Simulation summary

DFT-r2SCAN run on Ag3Zn13 [Amm2, #38] finished: density of states at the Fermi level = 0.30 per eV per atom
DFT-r2SCAN run on WPt9Ga2 [P4/mmm, #123] finished: density of states at the Fermi level = 0.48 per eV per atom
DFT-r2SCAN run on Sc4AuPSe2 [P2/m, #10] finished: density of states at the Fermi level = 0.55 per eV per atom
DFT-r2SCAN run on La2Fe14B [P42/mnm, #136] finished: density of states at the Fermi level = 0.45 per eV per atom
DFT-r2SCAN run on Ca3Rh4Ge4 [I-43m, #217] finished: density of states at the Fermi level = 0.38 per eV per atom
r2SCAN+rVV10 run on Ba3LaS4 [Cmmm, #65] finished: density of states at the Fermi level = 0.26 per eV per atom
DFT-r2SCAN run on Hf2Ni9Te [P4/mmm, #123] finished: density of states at the Fermi level = 0.37 per eV per atom
DFT-r2SCAN run on Ca5Ni4 [C2/m] finished: density of states at the Fermi level = 0.48 per eV per atom